- La11V4O26 [P-1], (001) surface, ending in O over O and LaVO: DFT-r2SCAN work function 3.32 eV
- Fr2VCl5 [P4/mmm, #123]: r2SCAN+U+rVV10 hull distance 20 meV/atom, mass density 4.14 g/cc, E_form (SOC) -1.922 eV atom⁻¹
- Nb8O3(PO4)(P2O7)7 [P1, #1]: DFT-r2SCAN pressure coefficient of the band gap dE_g/dP -51.8 meV/GPa, calculated volumetric deformation potential of the energy gap 2.41 eV, incompressibility K 46.5 GPa
- Ag3Ga3SiSe8 [P-4, #81]: r2SCAN+rVV10 and r2SCAN Fröhlich coupling constant α for electrons 0.361, e⁻ polaron binding energy 9.5 meV, polaron effective mass m*p (electron) 0.17 mₑ, mean longitudinal optical phonon energy 26 meV
- YCuAl11 [C2/m, #12]: DFT-r2SCAN (remark: metallic, and in good metals electrons carry most of the heat) bulk modulus divided by modulus of rigidity 2.96, vl 6.18 km/s, shear wave velocity 2.98 km/s, mean acoustic wave velocity 3.35 km/s, characteristic Debye temperature Θ 390 K, κL,min 1.0 W/(m K)
- Na2AgGdBr6 [C2]: r2SCAN+rVV10 first-neighbor distance r(Gd–Br) 2.83 Å, first-neighbor distance r(Ag–Br) 2.87 Å, first-neighbor distance r(Na–Br) 2.92 Å
- LiTa3O8 [C2/c, #15], Ta 4f XPS peak, reference: tantalum, in space group 229: DFT-r2SCAN EB measured from E_VBM 23.44 eV, core-level shift 1.84 eV, core-level shift in the initial-state approximation -0.02 eV, final-state relaxation component of ΔBE 1.86 eV
- cubic FeRh(100)/trigonal Te(10-10) junction: r2SCAN+rVV10 shortest interfacial contact distance 2.59 Å, dipole potential step across the interface -0.27 eV
- Y4CTe3 [Cmmm, #65]: DFT-HSE06 calculated band gap including spin-orbit coupling 0.00 eV
- NaEuCu2F8 [I422, #97], at 300 K: DFT-r2SCAN phonon thermal conductivity 2.1 W/(m K), lattice contribution to thermal conductivity in the isotopically pure limit 2.1 W/(m K), phonon thermal conductivity for a grain size of 100 nm 1.8 W/(m K), lattice contribution to the thermal diffusivity 0.75 mm²/s, constant-volume heat capacity 2.86 MJ/(m³ K), heat-capacity-weighted anharmonic phonon linewidth as a percentage of frequency 4.3
- Ca2Pt7GaP3 [I-4m2, #119]: DFT-r2SCAN main component Vzz of the EFG tensor at Ca -0.54 ×10²¹ V/m², EFG asymmetry (Ca) 0.06, Ca quadrupolar coupling constant CQ (absolute value) 0.533 MHz, position of the highest-frequency peak in the calcium NQR spectrum 0.114 MHz, main component Vzz of the EFG tensor at Ga 0.49 ×10²¹ V/m², EFG asymmetry (Ga) 0.00
- CaBi2TeO8 [Cmmm, #65]: DFT-r2SCAN density of states at the Fermi level 0.13 per eV per atom